First-principles data

1. Ni3RuAl4 (P4/mmm): DFT-r2SCAN states at the Fermi level per eV per atom of its element (Ni 3d) 0.50, states at the Fermi level per eV per atom of its element (Ru 4d) 0.53, states at the Fermi level per eV per atom of its element (Al 3p) 0.22
2. BGe2V6 (P-62m): DFT-r2SCAN states at the Fermi level per eV per atom of its element (V 3d) 0.78, states at the Fermi level per eV per atom of its element (Ge 4s) 0.008, states at the Fermi level per eV per atom of its element (Ge 4p) 0.12, states at the Fermi level per eV per atom of its element (B 2p) 0.065
3. MgFe4P12O36 (P1): r2SCAN+U states at the Fermi level per eV per atom of its element (Fe 3d) 3.29, states at the Fermi level per eV per atom of its element (P 3p) 0.009, states at the Fermi level per eV per atom of its element (O 2p) 0.029
4. Fe2RhPt8 (C2/m): DFT-r2SCAN states at the Fermi level per eV per atom of its element (Fe 3d) 0.62, states at the Fermi level per eV per atom of its element (Rh 4d) 1.40, states at the Fermi level per eV per atom of its element (Pt 5d) 0.75
5. Au4Mg5Zn4 (I4/m): DFT-r2SCAN states at the Fermi level per eV per atom of its element (Au 5d) 0.037, states at the Fermi level per eV per atom of its element (Zn 3d) 0.005
6. AgGeMg2Te4 (I-42m): r2SCAN+rVV10 states at the Fermi level per eV per atom of its element (Ag 4d) 0.10, states at the Fermi level per eV per atom of its element (Ge 4s) 0.84, states at the Fermi level per eV per atom of its element (Ge 4p) 0.044, states at the Fermi level per eV per atom of its element (Te 5s) 0.020, states at the Fermi level per eV per atom of its element (Te 5p) 0.68
7. IrNi2Sc4 (R-3m): DFT-r2SCAN states at the Fermi level per eV per atom of its element (Sc 3d) 0.37, states at the Fermi level per eV per atom of its element (Ni 3d) 0.20, states at the Fermi level per eV per atom of its element (Ir 5d) 0.083
8. Al8Ga3Sr3 (Immm): DFT-r2SCAN states at the Fermi level per eV per atom of its element (Sr 4d) 0.37, states at the Fermi level per eV per atom of its element (Ga 4s) 0.12, states at the Fermi level per eV per atom of its element (Ga 4p) 0.22, states at the Fermi level per eV per atom of its element (Al 3p) 0.26
9. AuSn4Zn2 (R-3m): DFT-r2SCAN states at the Fermi level per eV per atom of its element (Au 5d) 0.067, states at the Fermi level per eV per atom of its element (Zn 3d) 0.009, states at the Fermi level per eV per atom of its element (Sn 5s) 0.059, states at the Fermi level per eV per atom of its element (Sn 5p) 0.33
10. Mg7Y2 (R-3m): DFT-r2SCAN states at the Fermi level per eV per atom of its element (Y 4d) 1.69
11. AuSn5 (Cmmm): DFT-r2SCAN states at the Fermi level per eV per atom of its element (Au 5d) 0.099, states at the Fermi level per eV per atom of its element (Sn 5s) 0.076, states at the Fermi level per eV per atom of its element (Sn 5p) 0.42
12. GdNi2P2 (I4/mmm): DFT-r2SCAN states at the Fermi level per eV per atom of its element (Gd 5d) 0.28, states at the Fermi level per eV per atom of its element (Gd 4f) 0.047, states at the Fermi level per eV per atom of its element (Ni 3d) 0.37, states at the Fermi level per eV per atom of its element (P 3p) 0.18
13. B2Mo2Sc (P4/mbm): DFT-r2SCAN states at the Fermi level per eV per atom of its element (Sc 3d) 0.27, states at the Fermi level per eV per atom of its element (Mo 4d) 0.53, states at the Fermi level per eV per atom of its element (B 2p) 0.091
14. Ni5SnTe2 (I4/mmm): r2SCAN+rVV10 states at the Fermi level per eV per atom of its element (Ni 3d) 0.50, states at the Fermi level per eV per atom of its element (Sn 5s) 0.007, states at the Fermi level per eV per atom of its element (Sn 5p) 0.21, states at the Fermi level per eV per atom of its element (Te 5s) 0.004, states at the Fermi level per eV per atom of its element (Te 5p) 0.42
15. AuBiNb (I4/mmm): DFT-r2SCAN states at the Fermi level per eV per atom of its element (Nb 4d) 0.89, states at the Fermi level per eV per atom of its element (Au 5d) 0.15, states at the Fermi level per eV per atom of its element (Bi 6s) 0.053, states at the Fermi level per eV per atom of its element (Bi 6p) 0.31
16. In3PdSc6 (P2_1/m): DFT-r2SCAN states at the Fermi level per eV per atom of its element (Sc 3d) 0.91, states at the Fermi level per eV per atom of its element (Pd 4d) 0.18, states at the Fermi level per eV per atom of its element (In 5s) 0.023, states at the Fermi level per eV per atom of its element (In 5p) 0.32
17. Au14CrMg (P4/mmm): DFT-r2SCAN states at the Fermi level per eV per atom of its element (Cr 3d) 0.57, states at the Fermi level per eV per atom of its element (Au 5d) 0.085
18. Cu8Rh (I4/mmm): DFT-r2SCAN states at the Fermi level per eV per atom of its element (Rh 4d) 0.80, states at the Fermi level per eV per atom of its element (Cu 3d) 0.14
19. CaPd4CuSn2 (R-3m): DFT-r2SCAN states at the Fermi level per eV per atom of its element (Ca 3d) 0.29, states at the Fermi level per eV per atom of its element (Pd 4d) 0.28, states at the Fermi level per eV per atom of its element (Cu 3d) 0.17, states at the Fermi level per eV per atom of its element (Sn 5s) 0.080, states at the Fermi level per eV per atom of its element (Sn 5p) 0.54
20. CuNi2Sc5 (I4/mcm): DFT-r2SCAN states at the Fermi level per eV per atom of its element (Sc 3d) 1.03, states at the Fermi level per eV per atom of its element (Ni 3d) 0.30, states at the Fermi level per eV per atom of its element (Cu 3d) 0.091
21. V5GaSi2 (I4/mcm): DFT-r2SCAN states at the Fermi level per eV per atom of its element (V 3d) 0.58, states at the Fermi level per eV per atom of its element (Ga 4s) 0.004, states at the Fermi level per eV per atom of its element (Ga 4p) 0.040, states at the Fermi level per eV per atom of its element (Si 3p) 0.052
22. Mo5Nb4Zr (P4/mmm): DFT-r2SCAN states at the Fermi level per eV per atom of its element (Zr 4d) 0.65, states at the Fermi level per eV per atom of its element (Nb 4d) 0.45, states at the Fermi level per eV per atom of its element (Mo 4d) 0.79
23. CuNi4Zn3 (R-3m): DFT-r2SCAN states at the Fermi level per eV per atom of its element (Ni 3d) 0.66, states at the Fermi level per eV per atom of its element (Cu 3d) 0.11, states at the Fermi level per eV per atom of its element (Zn 3d) 0.009
24. Ca2CuGa3Pd4 (P-4m2): DFT-r2SCAN states at the Fermi level per eV per atom of its element (Ca 3d) 0.31, states at the Fermi level per eV per atom of its element (Pd 4d) 0.16, states at the Fermi level per eV per atom of its element (Cu 3d) 0.12, states at the Fermi level per eV per atom of its element (Ga 4s) 0.072, states at the Fermi level per eV per atom of its element (Ga 4p) 0.50